Computed values

- Cd3In6Ir2K in P6/mmm, hexagonal: r²SCAN net magnetic moment μ 0.0 μ_B/atom
- As2Cd2HRb in I4mm, tetragonal: r²SCAN net magnetic moment μ 0.0 μ_B/atom
- Cd2Si2SbAs3 in C2: HSE net magnetic moment μ 0.0 μ_B/atom
- Tl2Pb3Se4 in P-3m1: r2SCAN+rVV10 net magnetic moment μ 0.0 μ_B/atom
- CaCdMn2O6 in Pmn21, orthorhombic: r²SCAN net magnetic moment μ 0.0 μ_B/atom
- AgLuTe2 in P3m1, trigonal: vdW-DF-cx net magnetic moment μ 0.0 μ_B/atom
- (101)-oriented CuAl2-type FeGe2 surface, 9.4 Å slab: GGA-PBEsol (remark: not the ground state) net magnetic moment μ 0.5 μ_B/atom
- F4Li2Ni in Pbam, orthorhombic: r2SCAN+U (remark: the magnetic order is undecided) net magnetic moment μ 0.0 μ_B/atom
- CdLaOSb in P4/nmm, tetragonal: r2SCAN+rVV10 net magnetic moment μ 0.0 μ_B/atom
- Tc2ZnZr3 in P-3m1, trigonal: GGA-PBE net magnetic moment μ 0.0 μ_B/atom
- Hf5Se9Sn2Te3 in Pm, monoclinic: r2SCAN+rVV10 net magnetic moment μ 0.0 μ_B/atom
- Na3N in P4/nmm: r2SCAN+rVV10 net magnetic moment μ 0.0 μ_B/atom
- CdLu8O16Sr3 in Pm, monoclinic: HSE net magnetic moment μ 0.0 μ_B/atom
- Co2KP2 in I4/mmm, tetragonal: r²SCAN net magnetic moment μ 0.0 μ_B/atom
- Br14Pb2Sr6Te in Cm, monoclinic: HSE06+D3 net magnetic moment μ 0.0 μ_B/atom
- NSi in Pnnm, orthorhombic: r²SCAN net magnetic moment μ 0.0 μ_B/atom
- O2Zr in I4/m, tetragonal: r²SCAN net magnetic moment μ 0.0 μ_B/atom
- Ti3Mo in Fm-3m: GGA-PBE net magnetic moment μ 0.5 μ_B/atom
- Mn3Rh3Ir2 in Cmmm: r²SCAN net magnetic moment μ 0.3 μ_B/atom
- PaPtCd in P-62m: r²SCAN net magnetic moment μ 0.0 μ_B/atom
- InKS2 in R-3m, rhombohedral: r²SCAN net magnetic moment μ 0.0 μ_B/atom
- Br2Ti in P-3m1, trigonal: r2SCAN+rVV10 net magnetic moment μ 0.0 μ_B/atom
- AgCdMg in I4mm, tetragonal: GGA-PBEsol net magnetic moment μ 0.0 μ_B/atom
- ErHgSn in F-43m, cubic: r²SCAN net magnetic moment μ 0.9 μ_B/atom